r2SCAN meta-GGA gives ScVO₄ (scandium vanadate) (space group P4̄3m) a total magnetic moment per atom of 0.00 μ_B/atom.